DFT results

compound	symmetry	functional	reflectance (λ = 450 nm) [%]	reflectance (λ = 550 nm) [%]	reflectance (λ = 633 nm) [%]	reflectance (λ = 650 nm) [%]
AlPd2Mg3	Fd-3m	DFT (r2SCAN)	63	66	67	66
MgAg12Al3	P4/mmm	DFT (r2SCAN)	55	78	77	78
ZnAuAg2	P4/mmm	DFT (r2SCAN)	69	73	84	85
Ni4SrGe2	I4/mcm	DFT (r2SCAN)	38	39	51	54
Pt12HfMg3	P4/mmm	DFT (r2SCAN)	65	65	54	54
RuMg3Y	P2_1/m	DFT (r2SCAN)	57	58	60	60
V5P3	P63/mcm	DFT (r2SCAN)	58	58	57	57
Pd2MgLa	Pmmn	DFT (r2SCAN)	43	47	60	61
Zn4YCa3	P4/mmm	DFT (r2SCAN)	54	47	52	54
AuPtSc2	Fm-3m	DFT (r2SCAN)	20	36	57	60
AlAu5Cu2	Pbam	DFT (r2SCAN)	53	61	77	80
CdAg6Te4	I-42m	r2SCAN+rVV10	44	40	40	40
Al2ZnAu4Sc	R-3m	DFT (r2SCAN)	57	58	64	65
Sn4AgCa5	P4/mmm	DFT (r2SCAN)	39	60	69	71
Ca2Mg5Ag4	Fmmm	DFT (r2SCAN)	70	75	78	78
Sn5InMg6	Immm	DFT (r2SCAN)	73	77	67	67
Pd7HfGe2	I4/mmm	DFT (r2SCAN)	58	59	56	55
La2GaGe3	Pmm2	DFT (r2SCAN)	46	55	61	62
BaIrIn5	P4/mmm	DFT (r2SCAN)	53	63	67	67
CrWVTi	F-43m	DFT (r2SCAN)	55	55	52	52
Ba4Au3Br	Cmmm	DFT (r2SCAN)	5	51	74	74
Pt4PdCa2Si3	P-4m2	DFT (r2SCAN)	46	54	59	58
In4MgCa5	P4/mmm	DFT (r2SCAN)	57	58	60	61
HfGe	Fm-3m	DFT (r2SCAN)	47	47	49	49
YSrBa2S4	P2/m	r2SCAN+rVV10	12	7	4	3
Ti2Te	Cmcm	DFT (r2SCAN)	51	52	54	55
Ni2PtAl3	P-3m1	DFT (r2SCAN)	47	36	34	37
CrMnNi2	I4/mmm	DFT (r2SCAN)	66	67	66	65
In5Rh6Ta	Cmmm	DFT (r2SCAN)	52	53	50	50
GaLaGe	Cc	DFT (r2SCAN)	46	44	49	50
Al4ZnAu	P4/mmm	DFT (r2SCAN)	66	52	42	41
AuAgPt6B2	P6/mmm	DFT (r2SCAN)	55	57	64	66